DFT results

With RS-DDH, we obtain for monoclinic C₂H₉N₄O₄Sb [Cc] a theoretical minimum direct band gap of 6.322 eV.